PET-OMat-S (machine-learned potential) predicts that tetragonal RuCo<sub>2</sub>Ga<sub>3</sub> (No. 123) has a conventional cell volume of 76.02 Å³ and a number of atoms in the cell of 6.
GGA-PBEsol predicts that tetragonal Tl<sub>3</sub>H<sub>2</sub>F (No. 139) has a cell volume (12 atoms) of 252.0 Å³.
optB86b-vdW gives trigonal Ti<sub>3</sub>S<sub>2</sub>Se<sub>4</sub> (No. 164) a unit cell volume (Z = 1) of 184.2 Å³.
r2SCAN+rVV10 gives tetragonal TlHCl<sub>2</sub> (No. 140) a unit cell volume (Z = 4) of 378.7 Å³ and a volume per atom of 23.67 Å³.
PET-OMAD-S (machine-learned potential) predicts that tetragonal BaAl<sub>2</sub>AgSi (No. 107) has a unit cell volume of 215.8 Å³ and a number of formula units Z of 2.
DFT-LDA predicts that trigonal Sr<sub>2</sub>CdZnO<sub>2</sub>S<sub>2</sub> (No. 156) has a unit cell volume (8 atoms) of 155.0 Å³ and a volume per atom of 19.38 Å³.
PBE+D3(BJ) gives trigonal SnI<sub>2</sub> (No. 164) a conventional cell volume (3 atoms) of 120.6 Å³.
r2SCAN meta-GGA predicts that Sc4CoIr (C2/c) has a unit cell volume (24 atoms) of 471.8 Å³.